Computed values

monoclinic Ca8Zn2Ga (space group C2/m, no. 12); r2SCAN; distance to the convex hull 27 meV per atom; atomisation energy per atom 2.22 eV atom⁻¹; D(E_F) 0.59 per eV per atom; bare Sommerfeld coefficient 15.3 mJ/(mol K²); D_calc 2.48 g/cm^3